Calculated properties

BiSrCsBr₆ (P312, #149) by r2SCAN -> unit-cell volume 406.7 Å³, number of formula units Z 1
Al₃Co₄Ni₂ (P3̄m1, #164) by HSEsol -> unit cell volume 103.8 Å³, number of formula units Z 1, volume per atom 11.54 Å³
Ca₂SrBaP₂O (I4mm, #107) by PBEsol -> cell volume V (Z = 2) 334.6 Å³, volume per atom 23.90 Å³
GaInSb₂N₄ (I4̄, #82) by PBEsol -> conventional cell volume 250.9 Å³, number of atoms in the cell 16, volume per atom 15.68 Å³
tetragonal HfO₂ by PBEsol -> volume of the unit cell (6 atoms) 64.74 Å³, volume per atom 10.79 Å³
Ir₂RhNi₂ (C2/m, #12) by r2SCAN+rVV10 -> volume of the unit cell 125.9 Å³, number of formula units Z 2
La5Pb3Se (P63/mcm) by r2SCAN -> unit-cell volume 591.7 Å³, number of formula units Z 2
RuIr3O8 (Immm) by r2SCAN -> unit cell volume 253.7 Å³, number of atoms in the cell 24
zinc-blende AlAs (F4̄3m, #216) by PBE -> conventional cell volume 188.0 Å³, number of atoms in the cell 8
Cd₂SnPb₃Te₆ (P3̄m1, #164) by PBEsol -> cell volume (24 atoms) 739.5 Å³, volume per atom 30.81 Å³
MoScO₄ (C2/m, #12) by r2SCAN0 -> conventional cell volume 269.8 Å³, number of formula units Z 4
WHoC₂ (Pnma, #62) by r2SCAN -> volume of the conventional unit cell (16 atoms) 205.3 Å³
PbIr (Cmcm, #63) by AM05 -> cell volume V (8 atoms) 164.2 Å³
VCrO₃ (R32, #155) by PBE -> unit cell volume (hexagonal axes, Z = 6) 296.0 Å³, volume per atom 9.867 Å³
IrHfBa₂O₆ (P6₃/mmc, #194) by r2SCAN -> conventional cell volume 562.0 Å³, number of formula units Z 4
ordered Cd₀.₅Zn₀.₅Te (R3m, #160) by PBE -> volume of the unit cell (hexagonal axes, 12 atoms) 393.6 Å³